[r²SCAN] CoNiP6 (C2/m): ρλ along the worst axis = 30.6 ×10⁻¹⁶ Ω m²
[r²SCAN] Sc6Cu2Al (Immm): ρλ along the worst axis = 44.6 ×10⁻¹⁶ Ω m², charge-current spin polarization P_j = 11 %
[r²SCAN] Y₂IrPtC (P4/mmm): ρλ along the worst axis = 19.2 ×10⁻¹⁶ Ω m²
[r²SCAN] Y₂AuZn (Pm): ρλ along the worst axis = 38.0 ×10⁻¹⁶ Ω m²
[r²SCAN] La₅CoZn₂ (Pbam): ρλ along the worst axis = 39.9 ×10⁻¹⁶ Ω m²
[r²SCAN] AgZnSb (C2/m): ρλ along the worst axis = 126 ×10⁻¹⁶ Ω m²
[r²SCAN] Y₂Rh₄Pt₂B (I4/mmm): ρλ along the worst axis = 10.2 ×10⁻¹⁶ Ω m²
[r²SCAN] Pd3AuSn6 (R-3m): ρλ along the worst axis = 23.0 ×10⁻¹⁶ Ω m²
[r²SCAN] MnInZrS₃ (Cmcm): ρλ along the worst axis = 440 ×10⁻¹⁶ Ω m²
[r²SCAN] Zr₃Mn₇Fe₂ (R-3m): ρλ along the worst axis = 21.9 ×10⁻¹⁶ Ω m², charge-current spin polarization P_j = 18 %
[r²SCAN] BaIrAgGe (P4/nmm): ρλ along the worst axis = 36.1 ×10⁻¹⁶ Ω m²
[r²SCAN] Y3Pt2Ag (Cmmm): ρλ along the worst axis = 14.1 ×10⁻¹⁶ Ω m²
[r²SCAN] Mg₃Si₂ (C2/c): ρλ along the worst axis = 41.2 ×10⁻¹⁶ Ω m²
[r²SCAN] Fe₂AlSi (P4/mmm): ρλ along the worst axis = 8.62 ×10⁻¹⁶ Ω m², charge-current spin polarization P_j = -14 %
[r²SCAN] NaGeTeO5 (C2/c): ρλ along the worst axis = 402 ×10⁻¹⁶ Ω m²
[r²SCAN] ordered Mg₀.₇₅Zn₀.₂₅Pt₃ (P4/mmm): ρλ along the worst axis = 8.62 ×10⁻¹⁶ Ω m²